| formula | symmetry | system | functional | remark | result |
|---|---|---|---|---|---|
| K2Zn3Po4 | Ibam | no spin | DFT (r2SCAN) | - | formation energy from the elements -0.61 eV atom⁻¹ |
| Ag2HgSnTe4 | I-42m | - | r2SCAN+rVV10 | - | absorptive part of the interband relative permittivity at 3 eV 7.1; absorptive part of the interband relative permittivity at 5 eV 8.9 |
| La2Ni3Si2 | C2/m | (110) surface, 10.4 Å film | PET-OMat-S (machine-learned potential) | - | surface formation energy 1.18 J/m2 |
| amorphous HfSiO4 | - | Sc on Hf's site, mean over sites | hybrid DFT (HSE06) | this method missed its lab check; a learned potential made the glass; only 1 of 6 sites gave a value | unrelaxed charge transition level from E_VBM, -1 → 0 in the -1 geometry 0.10 eV; energy separation from the vertical -1 → 0 level up to the conduction band edge 5.82 eV |
| CaZn3O4 | Cm | Li on Zn's site, site 2a at 0.24 0 0.89, in the growth that favours it most | r2SCAN with HSE06 band edges | - | E_form (EF at midgap) 0.86 eV |
| hexagonal Hf5NiSb3 | P63/mcm | - | hybrid DFT (HSE06) | - | near-Fermi-level density of states (DOS, window half-width ≈ 0.4 eV) 0.499 states/eV per atom |
| orthorhombic Cs2Pb2BrCl5 | Amm2 | - | r2SCAN shifted to the HSE06 gap + SOC | - | calculated offset of the absorption onset above the band gap 0.12 eV; direct-transition absorption onset at α = 10 × 10⁴ cm⁻¹ 3.14 eV; α at 589 nm (direct transitions only) 1.1 per μm; photovoltaic efficiency limit of a 0.5 μm film from direct optical transitions 22.6 % |
| ZnGePAs | Cc | (010) surface, 11.8 Å film | WC | - | calculated bandgap 0.60 eV |
| Cu2MgSiS4(110) (Pmn21)/La2GeI2(0001) (R-3m) | - | - | r2SCAN+rVV10 with HSE06 band edges | - | valence band step from the substrate to the film -0.16 eV; conduction band step from the substrate to the film 2.31 eV |
| orthorhombic ZnScAlO4 | Imma | - | DFT (r2SCAN) | - | E_hull 72 meV atom⁻¹; cohesive energy 5.91 eV atom⁻¹; crystal density 4.49 g/cm³ |
| trigonal TlHgNbBr6 | P-31c | - | r2SCAN+rVV10 | - | formation energy from the elements -0.81 eV atom⁻¹ |
| triclinic C8H6F3IO6S | P-1 | - | r2SCAN+rVV10 shifted to the HSE06 gap | - | direct-transition absorption onset at α = 1 × 10⁴ cm⁻¹ 4.35 eV; calculated offset of the absorption onset above the band gap 0.02 eV; direct-transition absorption onset at α = 10 × 10⁴ cm⁻¹ 4.45 eV; α at 589 nm (direct transitions only) 0.00 per μm; photovoltaic efficiency limit of a 0.5 μm film from direct optical transitions 0.0 % |